Simulation summary

CoSeCl (space group Pmmn) | r2SCAN+rVV10 | calculated density 5.09 g/cm3 | signed distance to the hull of all other phases (positive above) 124 meV/atom | E_coh 3.60 eV/atom | N(EF) 0.12 per eV per atom
cubic rubidium hexafluorogermanate | r²SCAN | calculated density 3.86 g/cm3 | signed distance to the hull of all other phases (positive above) -61 meV/atom | E_coh 4.18 eV/atom
tetragonal barium zinc orthosilicate (BaZnSiO₄) (space group I4̄) | r²SCAN | calculated density 4.57 g/cm3 | signed distance to the hull of all other phases (positive above) 53 meV/atom | E_coh 5.54 eV/atom
tetragonal MgNa₂GeTe₄ (space group I4̄2m) | r2SCAN+rVV10 | calculated density 4.63 g/cm3 | signed distance to the hull of all other phases (positive above) 33 meV/atom | E_coh 2.99 eV/atom
orthorhombic GeIBr (space group Pnma) | r²SCAN | calculated density 4.17 g/cm3 | signed distance to the hull of all other phases (positive above) 28 meV/atom | E_coh 2.58 eV/atom
K2NaH3 (space group P-3m1) | r2SCAN+rVV10 | calculated density 1.51 g/cm3 | signed distance to the hull of all other phases (positive above) 30 meV/atom | E_coh 1.94 eV/atom
Th2NbN3 (space group Immm) | r²SCAN | calculated density 10.63 g/cm3 | signed distance to the hull of all other phases (positive above) 85 meV/atom | E_coh 7.00 eV/atom | N(EF) 0.38 per eV per atom
LiCo2AsP (space group P4/mmm) | r²SCAN | calculated density 5.73 g/cm3 | signed distance to the hull of all other phases (positive above) 85 meV/atom | E_coh 3.91 eV/atom | N(EF) 0.47 per eV per atom
cubic yttrium chromium telluride Y₂CrTe₄ (space group Fd3̄m) | GGA-PBE | calculated density 5.13 g/cm3 | signed distance to the hull of all other phases (positive above) 158 meV/atom | E_coh 4.09 eV/atom | N(EF) 0.76 per eV per atom
hexagonal strontium ytterbium nickel phosphide SrYbNi₂P₂ (space group P6₃/mmc) | r²SCAN | calculated density 6.67 g/cm3 | signed distance to the hull of all other phases (positive above) 29 meV/atom | E_coh 4.38 eV/atom | N(EF) 1.05 per eV per atom
Li2IBr (space group Pna21) | r2SCAN+rVV10 | calculated density 3.26 g/cm3 | signed distance to the hull of all other phases (positive above) 11 meV/atom | E_coh 3.08 eV/atom
triclinic Pr₁₀Si₆O₂₀CN₆ (space group P1) | r²SCAN | calculated density 5.59 g/cm3 | signed distance to the hull of all other phases (positive above) 38 meV/atom